{"compound": "Ag3Pd2Sn", "space_group": "C2", "system": "at 10 GPa", "method": "DFT-r2SCAN", "longest Pd–X distance (X = first-shell neighbor) [angstrom]": 2.874, "ΔV/V_0 [%]": -6.631}
{"compound": "ZrPd6Ga", "space_group": "Amm2", "method": "DFT-r2SCAN", "longest Pd–X distance (X = first-shell neighbor) [angstrom]": 2.925}